Compound, Symmetry, Functional, Result
triclinic GaAlIn₄P₄Sb₂, "P1, #1", PET-OMAD-S (machine-learned potential), unit-cell volume (Z = 1) 313.6 Å³
cubic Ru₂ZrSi, "Fm-3m, #225", r²SCAN, unit-cell volume 236.1 Å³; number of atoms in the cell 16; volume per atom 14.76 Å³
trigonal Pt₂TiSe₃Te₃, "P3m1, #156", BEEF-vdW, unit-cell volume 230.1 Å³; number of formula units Z 1
triclinic Sb₂SnTe₃Se₂, "P1, #1", rev-vdW-DF2, unit-cell volume 277.0 Å³; number of atoms in the cell 8